First-principles data

Compound; Symmetry; Functional; Remark; Magnetic moment per formula unit [μB]
V3Te4; C2/m; r2SCAN meta-GGA; other calculations of this phase find no net moment; 6.70
Mn3MoB4; Pm; r2SCAN meta-GGA; -; 7.50
GaZnPdIr2FeTi2; I212121; vdW-DF-cx; -; 0.32
La2MnSnSe5; Cmc21; r²SCAN+rVV10; -; 0.00
ZrTeS; P3m1; r²SCAN+rVV10; -; 0.00
PtPd2Co2; I4mm; HSE06 hybrid DFT; another spin order may be lower; 4.85
BaCo4N2; P-1; r2SCAN meta-GGA; the magnetic order is undecided; 7.57
Al3VO6; R-3; GGA-PBEsol; other calculations of this phase find no net moment; 2.0